Simulation summary

Calculations on Cs$_2$Ni$_3$S$_4$ (P6$_3$/mmc) with r2SCAN+rVV10 yield an atomic volume of 24.3 Å³ per atom.
With r2SCAN, we obtain for Ba4As2HBr (R-3m) (-1.5% biaxial strain in the (0001) plane) an atomic volume of 35.2 Å³ per atom.
Calculations on Ba2GaTiTe5 (Cmc21) with r2SCAN+rVV10 yield an E(VB) − E(VB−1) in the spin channel of the valence-band maximum of 0.00 eV.
With r2SCAN, we obtain for ScSF (P4/nmm) a theoretical density of 3.868 g/cm³, a ⟨d$_{NN}$⟩ of 2.422 Å, an a of 3.541 Å, a unit cell dimension c of 6.577 Å and an average nearest-neighbor distance at the 4-coordinate Sc site of 2.303 Å.
Calculations on MnP-type FeAs with r2SCAN yield a root-mean-square displacement of Fe along one axis at 0 K of 0.040 Å and a root-mean-square displacement of As along one axis at 0 K of 0.036 Å.
Calculations on LaBiAl$_2$O$_6$ (Imm2) with r2SCAN yield an energy above the convex hull of 34 meV atom⁻¹, an atomization energy per atom of 5.98 eV per atom, a theoretical density of 7.52 g/cm³ and a ΔE$_f$ with SOC of -2.886 eV per atom.
With r2SCAN, we obtain for Zr2CuSb3 (P21/m) a magnetic moment per atom of 0.00 Bohr magnetons per atom.
Calculations on Ba3Sc2O5S (P4/mmm) (at 300 K) with r2SCAN yield a median v$_g$ (heat carriers, highest-κ direction) of 2.3 km s⁻¹ and a median heat-carrier lifetime in the most thermally conductive direction of 4.1 ps.
With r2SCAN, we obtain for Li$_3$Cu$_2$O$_4$ (C2/m) a volume dependence of the magnetic moment, ∂ln m/∂ln V of 0.07 and a modulus of hydrostatic compression of 44.4 GPa.
With r2SCAN, we obtain for ScPd7Ge2 (I4/mmm) a 450 nm reflectance of 57 %, a 550 nm reflectance of 58 %, a 633 nm reflectance of 56 % and a 650 nm reflectance of 56 %.
Calculations on VO(SeO$_3$) (P2$_1$/c) with r2SCAN+U shifted to the HSE06 gap yield a static index of refraction (electronic only) of 2.02, an optical dielectric constant of 4.08, a n(589 nm) of 2.07, a long-wavelength birefringence of 0.146, a refractive-index anisotropy at 589 nm of 0.157 and a constringence of 28.
With r2SCAN, we obtain for Ni3IrGe4 (Pm) an atomic volume of 13.9 Å³ per atom.